compound	symmetry	system	method	remark	result	experiment
MnC10O2N8H8	No. 2	-	r2SCAN+rVV10	-	elastic constant (C24) -1.7 GPa; elastic constant (C25) 4.4 GPa; elastic constant (C26) -0.4 GPa; elastic constant (C34) 7.2 GPa; elastic constant (C35) 6.8 GPa; elastic constant (C36) -5.6 GPa	-
Sr2ZnInN	P21/m	-	r2SCAN+rVV10	-	reflectance (450 nm) 39 %; reflectance (550 nm) 36 %; reflectance (633 nm) 45 %; reflectance (650 nm) 46 %	-
Li2SiF6	No. 162	-	SevenNet-0+D3(BJ) (machine-learned potential)	-	formation energy -3.1 eV per atom	Li2SiF6 (P321): formation enthalpy -2880 kJ/mol (298.15 K)
WGe2	I4/mmm	-	optB88-vdW	-	density of states within about 0.2 eV of the Fermi level 0.329 states/eV per atom; mean Fermi velocity 4.515 10⁵ m/s	-
HfSrBaS4	No. 65	-	HISS	doubtful	hole mass (harmonic mean over directions) 0.798 m_e	-
RuFeCo4	Pmmm	-	GGA-PBEsol	-	volume 11 Å³ per atom	-
Pb2BaCs2Te4	No. 12	+3.6% shear strain between [001] and [010]	r²SCAN	-	mean electron effective mass 0.30 electron masses	-
monoclinic benzene (C6H6)	P21/c	at 1.5 GPa	GLLB-SC	-	mean electron effective mass 1.32 electron masses	-